Simulation summary

Im-3m W(111) on R-3m YOF(0001)
functional: r2SCAN+rVV10 with HSE06 band edges
remark: this method failed a lab check: a barrier's change between two metals on one substrate
φ_Bn: 2.10 eV
φ_Bp: 4.56 eV

(101) Sr₂ZnN₂ surface (I4/mmm), outermost layer Sr, subsurface N
functional: DFT-r2SCAN
outward relaxation of surface Sr atoms relative to the slab center: -0.16 Å

CsLuGeS₃ (P2₁/m)
functional: r2SCAN+rVV10
E_hull: 35 meV atom⁻¹
E_coh: 4.65 eV atom⁻¹
crystal density: 4.68 g/cm³

Cu6PaO8Cl (Fm-3m)
functional: DFT-r2SCAN
conduction-band density-of-states effective mass: 7.2 m_e
electron effective density of states (Nc) at 300 K: 4.8e+20 per cm³
energy separation to the next conduction band of the same spin: 0.06 eV
hole mass: 3.5 m_e
m*_DOS,h: 5.9 m_e
effective density of states for holes at T = 300 K: 3.6e+20 per cm³

TiTa₂W₈ (C2/m)
functional: DFT-r2SCAN
average DOS within approximately ±0.4 eV of the Fermi level: 0.528 states/eV per atom
VRH shear modulus G: 107.2 GPa
Hill Young's modulus E_H: 284.4 GPa
VRH Poisson's ratio: 0.326
aggregate compressional wave velocity V_P: 4.869 km/s
transverse sound velocity v_t of the polycrystalline aggregate: 2.473 km/s

(150) Pr₂PdSn₆ surface (Cmmm)
functional: DFT-r2SCAN
electron work function: 3.64 eV

InCr2V2Te8 (Imm2)
functional: r2SCAN+rVV10
mean atomic volume: 27.8 Å³ per atom

Co20Al3B6 (Fm-3m)
functional: DFT-r2SCAN
crystal density: 7.83 g/cm³
decomposition energy (negative if stable): 34 meV atom⁻¹
E_coh: 5.11 eV atom⁻¹
DOS(E_F): 0.86 per eV per atom